Simulation summary

Crystal, Symmetry, Theory, Result
monoclinic AuLaO₃, "C2/m, #12", r2SCAN, unit cell volume (20 atoms) 306.0 Å³
trigonal AlIn₃P₂Sb₂, "P3m1, #156", MACE-MPA-0 (machine-learned potential), cell volume (8 atoms) 236.9 Å³
Zr10InGa3C6Sb, P3m1, PBEsol, cell volume V (21 atoms) 347.6 Å³
tetragonal TaHfMnO₆, "P4₂nm, #102", PBE, cell volume V (Z = 2) 214.2 Å³; volume per atom 11.90 Å³